Calculated properties

An isolated sheet of triclinic Bi3Sb3S2Te7 [P1, #1] (2-layer slab) was studied in optB86b-vdW, where its directionally averaged hole effective mass (harmonic mean) equals 0.825 m_e. La6Pt2AsSe3 [C2/m] was studied in r2SCAN+rVV10, where its bare Drude plasma energy equals 1.62 eV, its minimum principal-axis bare plasma energy ħω_p,min equals 1.21 eV, its lowest volume plasmon energy E_p equals 11.64 eV, its solar absorptance α_s (opaque) equals 63 %, its daylight transmission at 10 nm thickness equals 65 % and its spectral width of the hyperbolic regime equals 0.00 eV. Within r2SCAN, monoclinic Li6Mg3Zn [P21/m, #11] is found to have a lightness (L*) of 90, an a* of -4, a b* coordinate in CIELAB colour space of -2 and a CIE 1976 a,b chroma of 4. Within r2SCAN, hexagonal La3NiAl5 [P-62m, #189] is found to have a ħω_p of 2.39 eV, a root mean square (RMS) electron velocity on the Fermi surface of 3.11 ×10⁵ m/s, a ρλ of 28.5 ×10⁻¹⁶ Ω m², an ω_p,min of 2.29 eV, a largest principal value of ω_p of 2.44 eV and a best-axis ρλ of 28.5 ×10⁻¹⁶ Ω m². Within HSE06 on a learned potential's paths, diffusion of interstitial Zn in cubic Zn4TeSe3 [P-43m, #215] (ion charge: 2, path: the easiest) is found to have a migration barrier of 0.37 eV. Within PBEsol, rhombohedral In2Al3As3P2 [R3m, #160] ((0001) plane strained biaxially by -0.5%) is found to have a static dielectric constant of 12.5. monoclinic Pb2Cd2SSe3 [Pm, #6] (applied [001]–[010] shear of +2.4%) was studied in PBEsol, where its E_strained − E_unstrained equals 1.040 meV atom⁻¹ and its shear stress τ equals 0.565 GPa. monoclinic SiS2 [P21/c, #14] was studied in r2SCAN+rVV10, where its ratio of bulk to shear moduli (K/G) equals 1.73, its longitudinal wave velocity equals 3.62 km/s, its transverse acoustic velocity equals 2.07 km/s, its mean sound velocity v_m equals 2.30 km/s, its T_D equals 239 K and its minimal lattice thermal conductivity (k_min) equals 0.53 W/(m K).